Q: What does r2SCAN+rVV10 give for ordered Cs0.5Li0.5GaBr3 [R3, no. 146]?
A: The formation energy is -1.25 eV/atom.

Task: estimate the GGA-PBE result for NaBH4 [F-43m].
Answer: formation energy -0.31 eV/atom
In the lab, NaBH4 (face-centred cubic, Fm-3m) shows a formation enthalpy of -43.8 kcal/mol, or -0.317 eV/atom (298 K).

Task: estimate the r2SCAN meta-GGA result for FeNiBe2 [P4/mmm].
Answer: formation energy -0.28 eV/atom

Task: estimate the r2SCAN+U result for FeClF2 [P4/mmm, no. 123].
Answer: formation energy -2.04 eV/atom

Q: What does GGA-PBE give for WTaGe2Si2 [P4/mmm]?
A: The formation energy is -0.21 eV/atom.

Task: estimate the r2SCAN+U+rVV10 result for Tl3FeCl5 [Cmcm, no. 63].
Answer: formation energy -1.14 eV/atom

Q: What does GGA-PBE give for PrB2O4Br [P-1, no. 2]?
A: The formation energy is -2.58 eV/atom.

Q: What does HSE06+D3 give for barium hydride iodide [P4/nmm, no. 129]?
A: The formation energy is -1.47 eV/atom.

Task: estimate the rev-vdW-DF2 result for BaAlSi [P-6m2].
Answer: formation energy -0.45 eV/atom

Q: What does GGA-PBE give for ThFe4P12 [Im-3, no. 204]?
A: The formation energy is -0.69 eV/atom.

Task: estimate the GGA-PBE result for RbGd2F7 [P-42_1m, no. 113].
Answer: formation energy -3.78 eV/atom

Task: estimate the r2SCAN+rVV10 result for La3NiCl3 [Pm-3m, no. 221].
Answer: formation energy -1.72 eV/atom

Task: estimate the r2SCAN meta-GGA result for Rh2IrPt6B [R3m, no. 160].
Answer: formation energy -0.08 eV/atom

Q: What does r2SCAN meta-GGA give for GaSn2TaO8 [P2]?
A: The formation energy is -2.25 eV/atom.

Task: estimate the r2SCAN meta-GGA result for Li2Mn3CuP3 [Pmmn, no. 59].
Answer: formation energy -0.58 eV/atom

Task: estimate the r2SCAN meta-GGA result for MoRu2Zn [Fm-3m, no. 225].
Answer: formation energy -0.11 eV/atom

Task: estimate the r2SCAN+rVV10 result for SnICl [Imma].
Answer: formation energy -0.80 eV/atom

Task: estimate the r2SCAN meta-GGA result for Mg4TlPb [P4/mmm, no. 123].
Answer: formation energy -0.10 eV/atom

Q: What does r2SCAN+rVV10 give for CsInSe3 [P21/c] (remark: doubtful: it includes the strain energy of another functional's geometry)?
A: The formation energy is -0.88 eV/atom.

Q: What does r2SCAN meta-GGA give for ZrMnPt2 [Fm-3m, no. 225]?
A: The formation energy is -0.89 eV/atom.

Task: estimate the HSE06+D3 result for MnNbS3 [R32, no. 155].
Answer: formation energy -1.03 eV/atom

Q: What does DFT-LDA give for ordered LiTa0.5Nb0.5O3 [Amm2, no. 38] (remark: doubtful: it includes the strain energy of another functional's geometry)?
A: The formation energy is -2.80 eV/atom.

Task: estimate the PET-OMat-S (machine-learned potential) result for Ti2NbC2N [I4mm, no. 107].
Answer: formation energy -1.06 eV/atom

Task: estimate the r2SCAN meta-GGA result for ThP3 [P6_3/mmc, no. 194].
Answer: formation energy -0.74 eV/atom

Q: What does GGA-PBE give for Be2PN3 [Cc, no. 9]?
A: The formation energy is -0.97 eV/atom.

Task: estimate the r2SCAN meta-GGA result for FeNiPd2 [I4/mmm].
Answer: formation energy -0.09 eV/atom

Task: estimate the SevenNet-l3i5 (machine-learned potential) result for PtTe [R-3m, no. 166].
Answer: formation energy -0.37 eV/atom

Task: estimate the r2SCAN+rVV10 result for Tl2BaCl4 [I-42d, no. 122].
Answer: formation energy -1.97 eV/atom

Q: What does PET-OMat-S (machine-learned potential) give for ZnCdSe2 [R3m]?
A: The formation energy is -0.64 eV/atom.

Task: estimate the r2SCAN+rVV10 result for SrBeI4 [I4_1/a, no. 88].
Answer: formation energy -1.24 eV/atom

Task: estimate the r2SCAN meta-GGA result for Li2AgSb [F-43m, no. 216].
Answer: formation energy -0.50 eV/atom

Task: estimate the GGA-PBE result for cubic spinel indium zinc sulfide.
Answer: formation energy -0.62 eV/atom